Simulation summary

With r2SCAN meta-GGA, we obtain for YMgRh2 in #123 a unscreened plasma energy of free electrons of 5.14 eV, a least unscreened plasma energy over polarisations of 4.59 eV, a lowest plasmon of 12.56 eV, a plasmonic quality −ε1/ε2 at 633 nm of 0.21, a sunlight absorbed by an opaque piece of 42 % and a daylight through a 10 nm film of 28 %.
Calculations on VFeZn2 in #139 with r2SCAN meta-GGA yield a unscreened plasma energy of free electrons of 3.65 eV, a least unscreened plasma energy over polarisations of 3.06 eV, a lowest plasmon of 15.09 eV, a sunlight absorbed by an opaque piece of 44 %, a daylight through a 10 nm film of 22 % and a width of hyperbolic range of 0.00 eV.
Calculations on Sc2Cu in #62 with r2SCAN meta-GGA yield a unscreened plasma energy of free electrons of 1.88 eV, a least unscreened plasma energy over polarisations of 1.70 eV, a lowest plasmon of 13.02 eV, a plasmonic quality −ε1/ε2 at 633 nm of 0.09, a sunlight absorbed by an opaque piece of 47 % and a daylight through a 10 nm film of 33 %.
Calculations on Zr2N in #136 with r2SCAN meta-GGA yield a unscreened plasma energy of free electrons of 3.98 eV, a least unscreened plasma energy over polarisations of 3.17 eV, a lowest plasmon of 14.61 eV, a sunlight absorbed by an opaque piece of 49 %, a daylight through a 10 nm film of 32 % and a width of hyperbolic range of 0.00 eV.